Mg2Pt2Zn (space group Immm)
functional: r2SCAN
perceptual lightness L*: 73
CIELAB red-green coordinate a*: 0.00
b* value: -2
CIELAB chroma C*: 2

BaNi4Bi12 (space group Im-3)
functional: r²SCAN+rVV10
perceptual lightness L*: 82
CIELAB red-green coordinate a*: 4
b* value: 0.00
CIELAB chroma C*: 4

La3AsTe2 (space group Immm)
functional: r²SCAN+rVV10
perceptual lightness L*: 54
CIELAB red-green coordinate a*: -6
b* value: -7
CIELAB chroma C*: 9

Sr2Rh5Ge4 (space group Fmmm)
functional: r2SCAN
perceptual lightness L*: 76
CIELAB red-green coordinate a*: -1
b* value: 9
CIELAB chroma C*: 9